Simulation summary

Ge$_2$Ti [P6$_2$22, no. 180]
functional: DFT-r2SCAN
heat capacity at 50 K and constant volume: 16.2 J/(mol K)
heat capacity at 100 K and constant volume: 44.4 J/(mol K)
heat capacity at 200 K and constant volume: 64.5 J/(mol K)
heat capacity at 298 K and constant volume: 69.9 J/(mol K)
heat capacity at 600 K and constant volume: 73.5 J/(mol K)
heat capacity at 1000 K and constant volume: 74.4 J/(mol K)

CdMg$_2$S$_2$Se [Cmc2$_1$, no. 36]
functional: r2SCAN+rVV10
heat capacity at 50 K and constant volume: 39.6 J/(mol K)
heat capacity at 100 K and constant volume: 79.8 J/(mol K)
heat capacity at 200 K and constant volume: 121.2 J/(mol K)
heat capacity at 298 K and constant volume: 135.6 J/(mol K)
heat capacity at 600 K and constant volume: 145.8 J/(mol K)
heat capacity at 1000 K and constant volume: 148.2 J/(mol K)

La$_3$O$_6$V [Cmc2$_1$, no. 36]
functional: r2SCAN+U
heat capacity at 50 K and constant volume: 41 J/(mol K)
heat capacity at 100 K and constant volume: 103 J/(mol K)
heat capacity at 200 K and constant volume: 177 J/(mol K)
heat capacity at 298 K and constant volume: 209 J/(mol K)
heat capacity at 600 K and constant volume: 238 J/(mol K)
heat capacity at 1000 K and constant volume: 245 J/(mol K)

O$_6$SbScZn$_2$ [R3, no. 146]
functional: DFT-r2SCAN
heat capacity at 50 K and constant volume: 28 J/(mol K)
heat capacity at 100 K and constant volume: 78 J/(mol K)
heat capacity at 200 K and constant volume: 152 J/(mol K)
heat capacity at 298 K and constant volume: 192 J/(mol K)
heat capacity at 600 K and constant volume: 232 J/(mol K)
heat capacity at 1000 K and constant volume: 243 J/(mol K)

CN$_2$O$_2$Yb$_2$ [P$\bar{3}$m1, no. 164]
functional: DFT-r2SCAN
heat capacity at 50 K and constant volume: 22.4 J/(mol K)
heat capacity at 100 K and constant volume: 58.8 J/(mol K)
heat capacity at 200 K and constant volume: 104.3 J/(mol K)
heat capacity at 298 K and constant volume: 127.4 J/(mol K)
heat capacity at 600 K and constant volume: 154.0 J/(mol K)
heat capacity at 1000 K and constant volume: 164.5 J/(mol K)

NaTiO5As [P2_1/c, #14]
functional: DFT-r2SCAN
heat capacity at 50 K and constant volume: 21.6 J/(mol K)
heat capacity at 100 K and constant volume: 62.4 J/(mol K)
heat capacity at 200 K and constant volume: 117.6 J/(mol K)
heat capacity at 298 K and constant volume: 147.2 J/(mol K)
heat capacity at 600 K and constant volume: 181.6 J/(mol K)
heat capacity at 1000 K and constant volume: 192.8 J/(mol K)

Ba$_3$O$_6$Se [R$\bar{3}$, no. 148]
functional: DFT-r2SCAN
heat capacity at 50 K and constant volume: 62 J/(mol K)
heat capacity at 100 K and constant volume: 110 J/(mol K)
heat capacity at 200 K and constant volume: 169 J/(mol K)
heat capacity at 298 K and constant volume: 202 J/(mol K)
heat capacity at 600 K and constant volume: 235 J/(mol K)
heat capacity at 1000 K and constant volume: 244 J/(mol K)

C$_8$H$_8$Cl$_2$CoN$_4$ [I4$_1$22, no. 98]
functional: r2SCAN+rVV10
heat capacity at 50 K and constant volume: 55 J/(mol K)
heat capacity at 100 K and constant volume: 120 J/(mol K)
heat capacity at 200 K and constant volume: 186 J/(mol K)
heat capacity at 298 K and constant volume: 242 J/(mol K)
heat capacity at 600 K and constant volume: 375 J/(mol K)
heat capacity at 1000 K and constant volume: 460 J/(mol K)

orthorhombic CaF$_3$K [Pnma, no. 62]
functional: DFT-r2SCAN
heat capacity at 50 K and constant volume: 31.5 J/(mol K)
heat capacity at 100 K and constant volume: 68.0 J/(mol K)
heat capacity at 200 K and constant volume: 101.0 J/(mol K)
heat capacity at 298 K and constant volume: 112.5 J/(mol K)
heat capacity at 600 K and constant volume: 121.5 J/(mol K)
heat capacity at 1000 K and constant volume: 123.5 J/(mol K)

CsF$_7$Xe [P2$_1$3, no. 198]
functional: DFT-r2SCAN
heat capacity at 50 K and constant volume: 72.0 J/(mol K)
heat capacity at 100 K and constant volume: 113.4 J/(mol K)
heat capacity at 200 K and constant volume: 168.3 J/(mol K)
heat capacity at 298 K and constant volume: 193.5 J/(mol K)
heat capacity at 600 K and constant volume: 216.0 J/(mol K)
heat capacity at 1000 K and constant volume: 221.4 J/(mol K)

NiBr2 [R-3m]
functional: r2SCAN+U+rVV10
heat capacity at 50 K and constant volume: 26.1 J/(mol K)
heat capacity at 100 K and constant volume: 53.4 J/(mol K)
heat capacity at 200 K and constant volume: 68.1 J/(mol K)
heat capacity at 298 K and constant volume: 71.7 J/(mol K)
heat capacity at 600 K and constant volume: 74.1 J/(mol K)
heat capacity at 1000 K and constant volume: 74.4 J/(mol K)
experiment: heat capacity 75.4 J/(mol K) (298.15 K)

CaCoMg$_{14}$O$_{16}$ [P4/mmm, no. 123]
functional: r2SCAN+U
heat capacity at 50 K and constant volume: 19 J/(mol K)
heat capacity at 100 K and constant volume: 154 J/(mol K)
heat capacity at 200 K and constant volume: 451 J/(mol K)
heat capacity at 298 K and constant volume: 602 J/(mol K)
heat capacity at 600 K and constant volume: 739 J/(mol K)
heat capacity at 1000 K and constant volume: 778 J/(mol K)

In$_6$MoO$_{12}$ [R$\bar{3}$, no. 148]
functional: DFT-r2SCAN
heat capacity at 50 K and constant volume: 68 J/(mol K)
heat capacity at 100 K and constant volume: 167 J/(mol K)
heat capacity at 200 K and constant volume: 302 J/(mol K)
heat capacity at 298 K and constant volume: 372 J/(mol K)
heat capacity at 600 K and constant volume: 443 J/(mol K)
heat capacity at 1000 K and constant volume: 462 J/(mol K)

K$_2$S$_3$ [Cmc2$_1$, no. 36]
functional: r2SCAN+rVV10
heat capacity at 50 K and constant volume: 44.0 J/(mol K)
heat capacity at 100 K and constant volume: 81.5 J/(mol K)
heat capacity at 200 K and constant volume: 107.0 J/(mol K)
heat capacity at 298 K and constant volume: 115.5 J/(mol K)
heat capacity at 600 K and constant volume: 122.0 J/(mol K)
heat capacity at 1000 K and constant volume: 124.0 J/(mol K)

AgF$_2$O$_6$S$_2$ [P2$_1$/c, no. 14]
functional: DFT-r2SCAN
heat capacity at 50 K and constant volume: 62 J/(mol K)
heat capacity at 100 K and constant volume: 101 J/(mol K)
heat capacity at 200 K and constant volume: 150 J/(mol K)
heat capacity at 298 K and constant volume: 184 J/(mol K)
heat capacity at 600 K and constant volume: 236 J/(mol K)
heat capacity at 1000 K and constant volume: 258 J/(mol K)

GeN$_4$SiZn$_2$ [I$\bar{4}$, no. 82]
functional: DFT-r2SCAN
heat capacity at 50 K and constant volume: 14.4 J/(mol K)
heat capacity at 100 K and constant volume: 48.0 J/(mol K)
heat capacity at 200 K and constant volume: 98.4 J/(mol K)
heat capacity at 298 K and constant volume: 132.8 J/(mol K)
heat capacity at 600 K and constant volume: 176.8 J/(mol K)
heat capacity at 1000 K and constant volume: 190.4 J/(mol K)